Computed values

Calculations on tetragonal CaMg₄Te₅ (I4/mmm, no. 139) with r²SCAN+rVV10 yield a cell volume (20 atoms) of 545.8 Å³.
Calculations on monoclinic Sr₃PdCu (P2₁/m, no. 11) with r2SCAN yield a cell volume (Z = 2) of 333.6 Å³ and a volume per atom of 33.36 Å³.
Calculations on rhombohedral MoRu (R-3m, no. 166) with PET-MAD-S 1.6 (machine-learned potential) yield a cell volume (hexagonal axes, Z = 3) of 88.16 Å³.
With r2SCAN, we obtain for YRuGa5 (P4/mmm) a cell volume (Z = 1) of 126.0 Å³ and a volume per atom of 18.00 Å³.
With r²SCAN+rVV10, we obtain for AsTeCl (C2/m) a cell volume (Z = 4) of 321.0 Å³.
With MACE-MPA-0 (machine-learned potential), we obtain for orthorhombic Pd₂Mn₂PtNi₂ (Amm2, no. 38) (remark: not the ground state) a cell volume (28 atoms) of 389.6 Å³ and a volume per atom of 13.91 Å³.
Calculations on orthorhombic PbFeO(BO₃) (Pnma, no. 62) with HSE06 yield a cell volume of 359.5 Å³ and a number of formula units Z of 4.
With MACE-MPA-0 (machine-learned potential), we obtain for corderoite (Hg₃S₂Cl₂) a cell volume (28 atoms) of 775.6 Å³.
With PBEsol, we obtain for cubic NaTh₃ (Pm-3m, no. 221) a cell volume (Z = 1) of 121.4 Å³.
With r2SCAN, we obtain for MgZnSi2O6 (R3) a cell volume (hexagonal axes) of 266.0 Å³, a number of atoms in the cell of 30 and a volume per atom of 8.866 Å³.
Calculations on KBrCl2 (P63/mmc) with PBEsol yield a cell volume (8 atoms) of 316.5 Å³.
With r2SCAN, we obtain for CaLu2ZrN4 (Cmmm) a cell volume (16 atoms) of 212.3 Å³ and a volume per atom of 13.27 Å³.